L12 TaRh₃, -3.6% uniaxial strain along [110], other dimensions held by r²SCAN => lowest q = 0 optical phonon frequency ν_opt (minus sign if imaginary) 129.2 cm^-1
Gd₃HfO₅N in #36, (221) slab by r²SCAN => surface formation energy 1.22 J m⁻²
Rb2PdF2Cl2 in Pmm2 by HSE06 (remark: doubtful) => calculated largest energy gap near the Fermi level 3.497 eV
TiAuAl₂ in #123 by GGA-PBEsol => θ_D from the mean sound velocity 400.7 K
F-43m InP(111)A on F-43m AlSb(111)B, fit 3 by HSE06 (remark: not checked against measurements) => valence band offset E_v(InP) − E_v(AlSb) -0.68 eV, conduction band offset E_c(InP) − E_c(AlSb) -0.85 eV
Ba₄Zr₃O₁₀ in #139, N_O, site 4c at 0 0.5 0 by r²SCAN with HSE06 band edges (remark: further charges may be stable) => E_ZPL (electron capture, initial charge 0) 2.71 eV
Sr2LaInSe4 in P2/m by r²SCAN+rVV10 => m* of holes at 9° from the normal to (001) 0.27 m_0, m_h* (∥ b) 0.52 m_0, hole band mass in a direction inclined at 9° to [100] 0.97 m_0
In2B2AsBi3 in C2 by HSE06 => formation energy from the elements 0.35 eV per atom